compound & symmetry & functional & vibrational entropy at 50 K [J/(mol K)] & vibrational entropy at 100 K [J/(mol K)] & vibrational entropy at 200 K [J/(mol K)] & vibrational entropy at 298 K [J/(mol K)] & vibrational entropy at 600 K [J/(mol K)] & vibrational entropy at 1000 K [J/(mol K)] & observed \\
\hline
In2Se3 & Imm2 & r²SCAN+rVV10 & 39.0 & 88.5 & 160.5 & 207.0 & 292.5 & 355.5 & In2Se3 (hexagonal): standard entropy = 201.3 J/(mol K) (298 K) \\
Li3Ni2SbO6 & C2/m & r²SCAN+U & 7 & 36 & 125 & 206 & 388 & 534 & - \\
Cu$_2$La$_2$O$_5$ & C2/m & r²SCAN & 14.4 & 56.7 & 144.9 & 214.2 & 357.3 & 468.0 & - \\
GaSnON & Pca21 & r²SCAN+rVV10 & 7.6 & 25.6 & 59.6 & 87.6 & 147.6 & 196.4 & - \\
Ag$_2$Te$_2$S & C2/m & r²SCAN+rVV10 & 59.5 & 117.0 & 191.5 & 239.0 & 324.5 & 388.0 & - \\
Na2MgSiO4 & Pc & r²SCAN & 7.2 & 32.8 & 92.8 & 144.0 & 258.4 & 354.4 & - \\
CuVO(SeO3)2 & P21/c & r²SCAN+rVV10 & 16 & 58 & 145 & 220 & 381 & 514 & - \\
Cd$_4$MgSe$_5$ & R3m & r²SCAN+rVV10 & 81 & 178 & 320 & 413 & 583 & 710 & - \\
V3Al & Pm-3n & r²SCAN & 5.2 & 26.4 & 71.6 & 106.0 & 172.0 & 222.0 & - \\
YRbO$_2$ & R$\bar{3}$m & r²SCAN & 9.6 & 32.0 & 74.0 & 106.4 & 171.2 & 220.8 & - \\
alpha-Sm$_2$S$_3$ & - & r²SCAN & 15.5 & 51.5 & 115.0 & 159.5 & 243.5 & 306.5 & Sm2S3 (phase not stated): standard entropy = 179 J/(mol K) (298.15 K) \\
ZnHgTe$_2$ & R3m & r²SCAN+rVV10 & 46.4 & 92.8 & 154.4 & 192.4 & 261.2 & 312.0 & - \\
CdSnAsP & R3m & r²SCAN+rVV10 & 26.4 & 60.8 & 113.2 & 149.2 & 216.4 & 266.8 & - \\
CuAuAl2S4 & I-42m & r²SCAN & 53.6 & 104.0 & 190.4 & 256.0 & 386.4 & 485.6 & - \\
WIn$_2$O$_6$ & P4$_2$/mnm & r²SCAN & 12.6 & 45.9 & 118.8 & 181.8 & 315.9 & 425.7 & - \\
KH2PO3S & Cm & r²SCAN & 17.6 & 50.4 & 105.6 & 147.2 & 244.0 & 328.8 & - \\